Within DFT-PBEsol, Hf4In5Zn (No. 123) is found to have a conventional cell volume of 205.7 Å³ and a number of formula units Z of 1. Within PET-OMat-S (machine-learned potential), Hf2Ir3Mg (No. 123) is found to have a conventional cell volume of 101.6 Å³, a number of atoms in the cell of 6 and a volume per atom of 16.93 Å³. Al2Eu (No. 227) was studied in SevenNet-0 (machine-learned potential), where its conventional cell volume equals 528.0 Å³ and its number of atoms in the cell equals 24. Within HSEsol, HgMgS2 (No. 26) is found to have a conventional cell volume of 189.1 Å³ and a number of formula units Z of 2. In2Se (P63/mmc) was studied in DFT-r2SCAN, where its conventional cell volume (6 atoms) equals 168.3 Å³. KLiBi2O6 (R32) was studied in DFT-r2SCAN, where its conventional cell volume (hexagonal axes) equals 410.3 Å³, its number of formula units Z equals 3 and its volume per atom equals 13.68 Å³. Within DFT-PBEsol, AlInN7Sc4Y (No. 8) is found to have a conventional cell volume of 321.1 Å³ and a number of formula units Z of 2. CaF6Pd (No. 148) was studied in DFT-HSE06, where its conventional cell volume (hexagonal axes, Z = 3) equals 378.0 Å³ and its volume per atom equals 15.75 Å³. B2 CaTe was studied in SevenNet-l3i5 (machine-learned potential), where its conventional cell volume (2 atoms) equals 60.56 Å³. Within PET-OMat-S+D3(BJ) (machine-learned potential), Ga2SeTe (No. 160) is found to have a conventional cell volume (hexagonal axes) of 325.9 Å³ and a number of formula units Z of 3. Within r²SCAN+U, CuF6Mn2 (No. 3) is found to have a conventional cell volume (Z = 2) of 222.7 Å³. NaI (Fm-3m) was studied in r²SCAN+D3(BJ)-ATM, where its conventional cell volume equals 262.7 Å³ and its number of atoms in the cell equals 8.